DFT results

With r2SCAN meta-GGA, we obtain for SmPaO4 (I41/amd) a volume of the conventional unit cell (Z = 4) of 320.4 Å³.
With vdW-DF-C09, we obtain for CdZnCa4N4 (Cmmm) a unit cell volume of 324.0 Å³ and a number of atoms in the cell of 20.
With rev-vdW-DF2, we obtain for BF2 (P21/c) a unit-cell volume (Z = 4) of 155.8 Å³ and a volume per atom of 12.98 Å³.
Calculations on MoRu2 (I4/mmm) with DFT (PBEsol) yield a unit cell volume of 84.31 Å³, a number of atoms in the cell of 6 and a volume per atom of 14.05 Å³.
With r2SCAN meta-GGA, we obtain for Zn4AsPN6 (Cm) a volume of the unit cell of 262.9 Å³ and a number of formula units Z of 2.
With r2SCAN meta-GGA, we obtain for Cu2SrSi2 (I4/mmm) a cell volume (10 atoms) of 172.2 Å³.
Calculations on GaZnCu2Y4 (R-3m) with r2SCAN+rVV10 yield a conventional cell volume (hexagonal axes) of 518.7 Å³ and a number of formula units Z of 3.
With DFT (PBEsol), we obtain for Mg2Cd2Se3Te (Pm) a unit-cell volume of 229.0 Å³ and a number of formula units Z of 1.
With DFT (PBEsol), we obtain for Ir2ZnAl (P42/mmc) a unit cell volume of 213.4 Å³ and a number of formula units Z of 4.
Calculations on Au2Cu8Ge (C2/m) with r2SCAN meta-GGA yield a unit cell volume (Z = 2) of 299.9 Å³.
With r2SCAN meta-GGA, we obtain for CrTlGeS4 (P2/m) a cell volume V of 161.8 Å³, a number of formula units Z of 1 and a volume per atom of 23.12 Å³.
With PET-OMat-S+D3(BJ) (machine-learned potential), we obtain for C2N2S2Se (Pnma) a volume of the unit cell (Z = 4) of 533.3 Å³.